Compound & Space group & Case & Functional & Remark & Result \\
\hline
SnCu$_{2}$Ba & R-3m, No. 166 & - & r2SCAN & - & density of states at the Fermi level with spin-orbit coupling 0.33 per eV per atom \\
film of CrSBr (001) (Pmmn) on LiF (100) (Fm-3m) & - & - & r²SCAN+rVV10 & - & W$_{sep}$ 0.184 J/m²; shortest distance across the interface 3.09 angstrom; interfacial dipole -0.0416 eV \\
C28H22Cl4N2Pt & P-1 & - & r²SCAN+rVV10 & - & energy above the hull (EAH) 234 meV/atom; cohesive energy 5.09 eV/atom; density ρ 1.79 g/cm3; heat of formation with spin-orbit effects included -0.033 eV/atom \\
CmIr$_{3}$P & I4mm, No. 107 & - & r2SCAN & - & V$_{zz}$ at the P nucleus -3.90 ×10²¹ V/m²; EFG asymmetry parameter η at the P site 0.00 \\
ScKF$_{4}$ & C2/m, No. 12 & - & HSE06 & - & calculated minimum direct energy gap 8.72 eV; calculated E$_{g}$ (with SOC) 8.72 eV \\
SnInNi & F-43m, No. 216 & - & r2SCAN & - & elastic tensor component C$_{11}$ 164 GPa; elastic tensor component C$_{12}$ 62.5 GPa; elastic tensor component C$_{44}$ 43.1 GPa \\
Li3Sc3Ag3AlGa2 & Imm2 & - & r2SCAN & - & average nearest-neighbor distance around Ga (CN = 8) 2.784 angstrom \\
Pd3Te2 & Cmcm & - & r2SCAN & metallic, and in good metals electrons carry most of the heat & Wiedemann–Franz electronic thermal conductivity at room temperature 19 W/(m K); ratio of bulk to shear moduli (K/G) 4.42; longitudinal acoustic velocity 3.94 km s⁻¹; transverse sound velocity 1.64 km s⁻¹; mean sound velocity v$_{m}$ 1.86 km s⁻¹; θ$_{D}$ 204 K; κ$_{ph}$,min 0.55 W/(m K) \\
LiNbO3-type TiMgO$_{3}$ & - & native titanium interstitial & DD-RSH-CAM & - & ε(4+/3+) − E$_{v}$ 3.59 eV; E$_{c}$ − ε(4+/3+) 2.87 eV; ε(3+/2+) − E$_{v}$ 4.41 eV; E$_{c}$ − ε(3+/2+) 2.04 eV \\
GaN/In$_{0.1875}$Al$_{0.5625}$Ga$_{0.25}$N heterostructure, coherently strained to (0001)-oriented GaN & - & - & HSE06 + SOC & - & conduction band offset E$_{c}$(In$_{0.1875}$Al$_{0.5625}$Ga$_{0.25}$N) − E$_{c}$(GaN) 0.099 eV; calculated energy gap of GaN 3.223 eV; calculated energy gap of In$_{0.1875}$Al$_{0.5625}$Ga$_{0.25}$N 3.516 eV \\
TbPm$_{2}$K$_{3}$Te$_{6}$ & C2/m, No. 12 & - & r²SCAN+rVV10 & - & hole effective mass along the b axis 0.39 m0; hole effective mass along the a axis 0.39 m0; out-of-plane hole effective mass (⊥ ab) 2.1 m0 \\
amorphous Si$_{48}$C$_{22}$N$_{21}$B$_{9}$ (mass density 2.613 g cm⁻³) & - & - & r²SCAN with HSE06's shift & a learned potential made the glass; this method failed a lab check: refractive index & refractive index at 633 nm 3.018 \\
ScZr2Be3Si3 & P-62m & - & r2SCAN & - & average volume per atom 14.7 Å3/atom \\
Ir$_{2}$CaO$_{6}$ & P-31m, No. 162 & (11-20) slab, 7.9 Å slab & PBEsol & doubtful & vacuum work function 5.73 eV \\
KBiO2 & C2/c & holes & HSE06 + SOC & - & peak thermoelectric power factor per relaxation time at room temperature 7.7 ×10¹⁰ W/(m K² s); peak thermoelectric power factor per relaxation time at 600 K 22 ×10¹⁰ W/(m K² s); peak thermoelectric power factor per relaxation time at 900 K 34 ×10¹⁰ W/(m K² s) \\
CrIn$_{2}$CaF$_{6}$ & Pmmn, No. 59 & - & r²SCAN+U & - & largest magnetic moment from the spin density integrated over an atomic sphere 3.06 Bohr magnetons \\